First-principles data

Task: estimate the r2SCAN meta-GGA result for orthorhombic Ca₅LaPd₆ intermetallic (Cmmm, no. 65).
Answer: 5d-projected electron count per La site in the occupied bands 2.3, occupied La 5d band center relative to the Fermi level -2.49 eV, 4f-projected electron count per La site in the occupied bands 0.2, occupied La 4f band center relative to the Fermi level -2.44 eV, 4d-projected electron count per Pd site in the occupied bands 9.6 and occupied Pd 4d band center relative to the Fermi level -2.84 eV

Q: What does r2SCAN meta-GGA give for orthorhombic MgRuPtGa intermetallic (Pmmm, no. 47)?
A: The 4p-projected electron count per Ga site in the occupied bands is 2.4 and the occupied Ga 4p band center relative to the Fermi level is -3.67 eV.